First-principles data

Formula  Symmetry  Method  Result
ε-InSe  -  r2SCAN+D3(BJ)  volume of the conventional unit cell (8 atoms) 236.5 Å³
Al6 N1 P5  No. 25  r2SCAN+D3(BJ)-ATM  conventional cell volume 219.9 Å³; number of formula units Z 1
perovskite GdMnO3  -  rVV10  unit-cell volume (20 atoms) 238.4 Å³
MgSnO3  P21/m  HSE06 hybrid DFT  unit cell volume 130.3 Å³; number of atoms in the cell 10; volume per atom 13.03 Å³
copper magnesium gallium selenide CuMg2GaSe4  No. 82  r2SCAN+rVV10  volume of the conventional unit cell 379.5 Å³; number of atoms in the cell 16
CdSb2S3Br2  P21/m  r2SCAN+D4  unit cell volume (16 atoms) 429.1 Å³
ordered Ga0.8Al0.2P0.4As0.6  No. 8  DFT-LDA  unit cell volume (20 atoms) 424.2 Å³
Au-In compound Au5In  No. 123  PET-OMAD-S (machine-learned potential)  volume of the unit cell 106.9 Å³; number of formula units Z 1
Ho-Au compound HoAu3  No. 59  vdW-DF2  unit-cell volume (8 atoms) 180.2 Å³; volume per atom 22.53 Å³
chalcopyrite CdSnAs2  I-42d  DFT (PBEsol)  cell volume 448.8 Å³; number of formula units Z 4
Hf-Zr-Zn-In compound HfZr3Zn2In5  No. 6  r2SCAN meta-GGA  volume of the unit cell 228.1 Å³; number of atoms in the cell 11
Ca4 O2 Si1  No. 129  r2SCAN meta-GGA  volume of the unit cell (Z = 6) 852.2 Å³
Al1 K1 Na2 O8 V2  No. 164  r2SCAN meta-GGA  unit cell volume (14 atoms) 175.7 Å³
ScTiHfN  P-3m1  SCAN+rVV10  unit cell volume 126.4 Å³; number of atoms in the cell 8
MnP-type NiSi  -  DFT (PBEsol)  unit cell volume 94.40 Å³; number of formula units Z 4
CaF2-type NiSi2  -  PW91  cell volume (Z = 4) 162.5 Å³
copper indium tin selenide CuInSnSe4  No. 82  r2SCANh  cell volume (Z = 2) 377.7 Å³
beryllium cadmium telluride BeCd3Te4  No. 38  DFT-LDA  unit-cell volume (Z = 2) 473.6 Å³
HfZr5Au2N2  I4/mmm  r2SCAN meta-GGA  volume of the conventional unit cell 349.2 Å³; number of formula units Z 2; volume per atom 17.46 Å³
As1 Ga1 In1 Sb1  No. 156  r2SCAN meta-GGA  unit-cell volume 344.8 Å³; number of formula units Z 3
Br6 Ge1 Sb1 Tl1  No. 149  revTPSS  cell volume V 325.0 Å³; number of formula units Z 1
Sr-Cd-Sn compound SrCdSn  No. 186  HSE06 hybrid DFT  conventional cell volume 175.8 Å³; number of formula units Z 2
gallium hafnium oxide Ga2HfO3  No. 14  r2SCAN meta-GGA  unit-cell volume 959.0 Å³; number of atoms in the cell 72
Nb7Cr  I4/mmm  HSE12s  cell volume 272.4 Å³; number of formula units Z 2
MnFeCo2  Immm  DFT (PBE)  unit cell volume 92.44 Å³; number of atoms in the cell 8
As2 Ir1 Si3  No. 1  r2SCAN meta-GGA  unit cell volume (12 atoms) 217.1 Å³; volume per atom 18.09 Å³
As2 Ba1 Ge1 O8  No. 12  r2SCAN meta-GGA  unit cell volume 335.9 Å³; number of atoms in the cell 24
SrSn4  R-3m  r2SCAN+rVV10  conventional cell volume (hexagonal axes) 505.3 Å³; number of formula units Z 3; volume per atom 33.69 Å³
Pd-Ni compound PdNi2  No. 164  DFT (PBE)  conventional cell volume 37.78 Å³; number of atoms in the cell 3
La2S3  Pnma  optB88-vdW  unit cell volume 501.8 Å³; number of atoms in the cell 20
AlBNSb  Pmm2  HISS+SOC  conventional cell volume 56.25 Å³; number of atoms in the cell 4; volume per atom 14.06 Å³
BeSiP2  I-42d  DFT (PBEsol)  cell volume (Z = 4) 263.7 Å³; volume per atom 16.48 Å³